Calculated properties

We ran r2SCAN+SOC on Be$_{4}$Zn$_{2}$S$_{3}$Se$_{3}$ (#156) and found that its unit cell volume is 210.8 Å³ and its number of formula units Z is 1.

We ran optB88-vdW on MgCd$_{3}$STe$_{3}$ (#6) and found that its volume of the conventional unit cell (8 atoms) is 265.0 Å³.

When GeSi$_{3}$O$_{8}$ (#5) is calculated with SCAN, the volume of the unit cell is 338.1 Å³ and the number of formula units Z is 2.

We ran r2SCAN+rVV10 on Cs2Ag3TeBr3 (P21) and found that its volume of the conventional unit cell is 569.0 Å³ and its number of formula units Z is 2.

We ran r2SCAN on defect spinel Zn$_{2}$Ti$_{3}$O$_{8}$ and found that its cell volume V is 587.6 Å³, its number of atoms in the cell is 52 and its volume per atom is 11.30 Å³.

We ran r2SCAN on ZrTiC (#12) and found that its unit cell volume is 183.1 Å³, its number of atoms in the cell is 12 and its volume per atom is 15.26 Å³.

We ran r2SCAN on LaMg3Co8 (R3m) and found that its cell volume (hexagonal axes) is 517.0 Å³ and its number of formula units Z is 3.

We ran LDA on brannerite-type MgV$_{2}$O$_{6}$ and found that its cell volume V is 188.5 Å³ and its number of atoms in the cell is 18.

We ran PBEsol on WFe3Si2 (P4/mmm) and found that its volume of the conventional unit cell is 66.11 Å³, its number of formula units Z is 1 and its volume per atom is 11.02 Å³.

We ran HISS on Cd$_{2}$Sn$_{2}$P$_{3}$Sb (#5) and found that its unit cell volume is 433.4 Å³ and its number of formula units Z is 2.

When BaZn$_{4}$GeSi$_{2}$ (#123) is calculated with r2SCAN, the cell volume is 154.7 Å³ and the number of formula units Z is 1.

We ran PBEsol on PdPtCo$_{2}$O$_{4}$ (#12) and found that its unit cell volume is 161.2 Å³, its number of atoms in the cell is 16 and its volume per atom is 10.08 Å³.

We ran LDA on Li$_{2}$AuBi (#225) and found that its conventional cell volume (16 atoms) is 269.8 Å³.

We ran MACE-MPA-0 (machine-learned potential) on Ti$_{3}$SnC (#221) and found that its unit cell volume is 74.97 Å³ and its number of formula units Z is 1.

We ran r2SCAN on Pt$_{2}$Si (#139) and found that its unit cell volume (Z = 2) is 92.66 Å³.

When InGa$_{3}$Te$_{4}$ (#156) is calculated with PBE+D3, the cell volume V is 259.2 Å³ and the number of formula units Z is 1.

When HInSe$_{2}$ (#160) is calculated with MACE-MPA-0 (machine-learned potential), the volume of the conventional unit cell (hexagonal axes, 12 atoms) is 302.6 Å³ and the volume per atom is 25.22 Å³.

When YPdAuAg (#119) is calculated with r2SCAN, the conventional cell volume is 150.5 Å³, the number of formula units Z is 2 and the volume per atom is 18.82 Å³.

When TaPd$_{6}$Sn (#123) is calculated with PBEsol, the unit cell volume (8 atoms) is 122.7 Å³.

When Ni2P2Sm (I4/mmm) is calculated with r2SCAN, the unit cell volume is 143.7 Å³ and the number of atoms in the cell is 10.

When Ba$_{2}$BiNbO$_{6}$ (#12) is calculated with MACE-MPA-0 (machine-learned potential), the cell volume (Z = 2) is 328.4 Å³.

We ran PBEsol on defect chalcopyrite HgGa$_{2}$S$_{4}$ (#82) and found that its unit cell volume is 311.1 Å³ and its number of atoms in the cell is 14.

We ran r2SCAN on RhCo$_{3}$Ni$_{2}$Al$_{6}$ (#139) (remark: doubtful) and found that its cell volume is 286.3 Å³ and its number of formula units Z is 2.

We ran r2SCAN on K$_{3}$NbS$_{4}$ (#217) and found that its conventional cell volume is 466.7 Å³ and its number of formula units Z is 2.

We ran rVV10 on C$_{40}$H$_{24}$S$_{2}$ (#2) and found that its cell volume V is 666.4 Å³ and its number of formula units Z is 1.

We ran PBE on Li18Sn5Si3 (P3m1) and found that its volume of the conventional unit cell (26 atoms) is 458.1 Å³.

We ran PBE+D3 on Sb$_{2}$Si$_{3}$O$_{9}$ (#176) and found that its unit-cell volume is 389.5 Å³, its number of formula units Z is 2 and its volume per atom is 13.91 Å³.

When LaPd$_{2}$Pt$_{2}$Ag (#44) is calculated with SevenNet-0 (machine-learned potential), the unit-cell volume is 227.1 Å³ and the number of atoms in the cell is 12.

When Rb$_{2}$SbSeCl$_{5}$ (#107) is calculated with r2SCAN, the volume of the conventional unit cell (Z = 2) is 546.1 Å³ and the volume per atom is 30.34 Å³.

When MgPt$_{2}$In (#123) is calculated with PBEsol, the unit cell volume (4 atoms) is 65.90 Å³.

When cubic CaGeO3 perovskite (Pm-3m) is calculated with PBEsol, the unit cell volume is 52.32 Å³ and the number of formula units Z is 1.

When TlAgCuF$_{5}$ (#15) is calculated with r2SCAN, the conventional cell volume (32 atoms) is 495.4 Å³ and the volume per atom is 15.48 Å³.